DFT results

AsGa2Sb (P3m1) by PBE → conventional cell volume 107.5 Å³, number of formula units Z 1
Hf2MnPd (Fm-3m) by r2SCAN → conventional cell volume 268.6 Å³, number of atoms in the cell 16, volume per atom 16.79 Å³
MoNb2Si4Zr (R-3m) by PET-OMAD-S (machine-learned potential) → unit-cell volume (hexagonal axes, Z = 3) 401.6 Å³
CSi7 (P3m1) by r2SCAN → cell volume (Z = 1) 140.8 Å³, volume per atom 17.60 Å³
Hg3BeTe4 (P-43m) by HSE06 → volume of the conventional unit cell 252.5 Å³, number of formula units Z 1, volume per atom 31.56 Å³
CoCu2Ni (Pmm2) by EAM (force field) → unit-cell volume 91.39 Å³, number of formula units Z 2
W23Rh48Ir (Pm) by r2SCAN → conventional cell volume 1027 Å³, number of formula units Z 1
PbSn4Se5 (I4/mmm) by optB88-vdW → cell volume 582.3 Å³, number of formula units Z 2
As4Ca2MgRh3 (P-4m2) by r2SCAN → unit cell volume 187.7 Å³, number of atoms in the cell 10, volume per atom 18.77 Å³
AgPS4 (P-1) by r2SCAN+rVV10 → unit cell volume (Z = 2) 306.2 Å³
Br4Cs2Pd (P4/mmm) by r2SCAN → conventional cell volume 300.0 Å³, number of formula units Z 1
AsIZn2 (I-42d) by r2SCAN → volume of the conventional unit cell 437.8 Å³, number of atoms in the cell 16